First-principles data

FeAgZn (space group P4/nmm, no. 129); r2SCAN; magnitude of the Zn quadrupole coupling constant: 2.25 MHz; maximum zinc nuclear quadrupole resonance (NQR) frequency: 0.676 MHz
NaNpGeO5 (space group C2/c, no. 15); r2SCAN+U; average volume of sodium atoms by Bader partitioning: 9.5 Å3; average volume of neptunium atoms by Bader partitioning: 15.1 Å3; average volume of germanium atoms by Bader partitioning: 8.1 Å3; average volume of oxygen atoms by Bader partitioning: 16.8 Å3